Computed values

Crystal  Space group  Case  Method  Density of states within about 0.4 eV of the Fermi level [states/eV per atom]
ZrAl3  C2/m  neutral point defect H_i, 32-atom supercell  DFT (r2SCAN)  0.245
TiSn2  Fddd  on the lattice of MoSn2  HSEsol  0.491